First-principles data

DFT-HSE06 gives F on Te's site in Cd2ZnTe2Se in Cmc21 a (−/+) CTL above the VBM of 1.42 eV and a (−/+) CTL below the CBM of 0.33 eV.